DFT results

With MS-B86bl, we obtain for Ru3WO8 (space group Immm, No. 71) a calculated electronic band gap of 0.00 eV.